DFT results

compound & space group & method & result \\
\hline
Sn$_{4}$Pb$_{9}$Si$_{3}$ & P3m1 & PET-MAD-S 1.6 (machine-learned potential) & volume of the unit cell (Z = 1) 569.6 Å³ \\
Rb$_{3}$AgBr$_{2}$ & I4/mmm & HSE & volume of the unit cell (Z = 2) 541.7 Å³ \\